Computed values

compound, space group, case, theory, remark, computed E_g [eV]
Ba2InZrS5, Cmc21, -, HSE06, -, 0.14
cubic CdCu₄Ho, F4̄3m, -, r2SCAN, 4f levels left out, 0.00
hexagonal LiICl₂, P6₃/mmc, under 0.5 GPa pressure, HSE06, -, 2.01
orthorhombic Sn₂PbTe₃, Immm, -, mTASK, -, 0.80
monoclinic Sn₂Cu₂Sr, C2/m, "under uniaxial strain of +2% in the [001] direction, other dimensions fixed", r²SCAN+D3(BJ), -, 0.00
tetragonal ZnTiZr, P4/nmm, -, PBEsol, -, 0.00
Li2BrI, I-42d, "(110) surface, 10.7 Å film", HSE06, -, 5.57
Co4PtZn4, I4/mmm, -, r2SCAN, -, 0.00
tetragonal ordered Sr₀.₅Ca₀.₅Te₃, P4̄, -, HISS+SOC, -, 1.46
tetragonal ZnRuBa₂O₆, I4/mmm, at the lattice parameters of Sr₂RuZnO₆, HSE06, doubtful, 0.58
triclinic C₄H₈N₂O₂S, P1̄, -, r²SCAN+rVV10, -, 2.69
(101̄0)-oriented trigonal AlIn₂N₃ surface, P3̄m1, slab thickness = 10.9 Å, PBEsol, -, 0.00